Calculated properties

tungsten molybdenum nitride WMo₃N₄ (P3m1) by HSE → conventional cell volume 92.20 Å³, number of atoms in the cell 8
rhenium osmium aluminum boride Re₂Os₄AlB₅ (P-6m2) by r²SCAN → cell volume V 133.1 Å³, number of formula units Z 1
Zr-Mn compound Zr₅Mn₃ (P4/mmm) by PET-OMat-S (machine-learned potential) → volume of the conventional unit cell 143.0 Å³, number of formula units Z 1, volume per atom 17.88 Å³
SrPt2BiP (I4mm) by PET-OMat-S (machine-learned potential) → unit-cell volume (10 atoms) 227.1 Å³, volume per atom 22.71 Å³
gallium telluride Ga₂Te₅ (C2/m) by r²SCAN → volume of the unit cell 431.5 Å³, number of formula units Z 2, volume per atom 30.82 Å³
Cr-Mn-Ni compound CrMnNi₄ (Amm2) by MEAM (force field) → conventional cell volume (12 atoms) 136.3 Å³
silver gold fluoride AgAuF₈ (C2/m) by GGA-PBE → cell volume (20 atoms) 322.2 Å³
V-Nb-Mo compound VNbMo₆ (P4/mmm) by rev-vdW-DF2 → cell volume 124.2 Å³, number of formula units Z 1, volume per atom 15.53 Å³
Heusler Ru₂FeSi by r²SCAN → unit-cell volume 202.9 Å³, number of atoms in the cell 16
BaLa₄As₂Se₂S (I4/mmm) by r2SCAN+rVV10 → unit-cell volume 586.4 Å³, number of formula units Z 2, volume per atom 29.32 Å³
Ca2CdTeO6 (R3) by r2SCAN+D4 → unit-cell volume (hexagonal axes) 392.4 Å³, number of atoms in the cell 30
WMoS6 (Amm2) by rVV10 → volume of the unit cell 367.0 Å³, number of atoms in the cell 16
potassium manganese selenide KMnSe₂ (I-4m2) by TM → unit cell volume 203.8 Å³, number of formula units Z 2
hafnium tantalum nitride Hf₂TaN (Cmmm) by r²SCAN → cell volume V 129.4 Å³, number of formula units Z 2
KScGe₂Br₈ (P-1) by r2SCAN+rVV10 → cell volume 372.4 Å³, number of formula units Z 1
Sr₂GeSe₄ (P2₁) by r2SCAN+rVV10 → cell volume (14 atoms) 397.5 Å³
francium molybdenum copper iodide Fr₂MoCuI₆ (Fm-3m) by PBEsol+U (remark: not the ground state) → unit cell volume (40 atoms) 1438 Å³
BSe₂ (P2₁/c) by r2SCAN+rVV10 → cell volume 574.3 Å³, number of formula units Z 8
lanthanum silver oxide LaAgO (P4/nmm) by GGA-PBEsol → unit-cell volume 123.1 Å³, number of atoms in the cell 6
(N₂H₆)₂(N₂H₅)₂(P₆O₁₈) (P-1) by r2SCAN+rVV10 → unit cell volume 504.9 Å³, number of atoms in the cell 54
Y3Cu2B2N3 (I4/mmm) by r²SCAN → unit cell volume 247.4 Å³, number of formula units Z 2, volume per atom 12.37 Å³
Sr₂ZnB₂O₆ (C2/m) by MACE-MPA-0+D3(BJ) (machine-learned potential) → conventional cell volume 257.2 Å³, number of formula units Z 2, volume per atom 11.69 Å³
Zr-Mo-Au compound Zr₂MoAu (Fm-3m) by LDA → unit cell volume 289.7 Å³, number of formula units Z 4
Mo-Cu-Ni compound MoCuNi₂ (I-4m2) by GGA-PBEsol → unit cell volume (Z = 2) 94.20 Å³, volume per atom 11.78 Å³
PdNiGeSi (Pmc2₁) by LDA → cell volume V 108.5 Å³, number of atoms in the cell 8
potassium tin antimonide K₂SnSb (Pbcm) by r²SCAN → cell volume 575.7 Å³, number of formula units Z 4
Rb3VCl5 (P63/mcm) by r2SCAN+rVV10 → volume of the unit cell (Z = 2) 492.3 Å³
SrCu2O3 (Cmmm) by HSE → unit-cell volume (12 atoms) 159.7 Å³
Hf-Ni-Co compound Hf₄Ni₃Co (Pmmm) by GGA-PBEsol → volume of the unit cell (Z = 1) 122.3 Å³
MoGeSi (I4mm) by r²SCAN → cell volume V (Z = 2) 85.50 Å³, volume per atom 14.25 Å³
hafnium zirconium titanium selenide HfZr₂TiSe₈ (R3m) by revTPSS → volume of the unit cell (hexagonal axes) 757.5 Å³, number of formula units Z 3
Si₂CGe (P6₃mc) by SevenNet-0 (machine-learned potential) → cell volume V (Z = 2) 118.5 Å³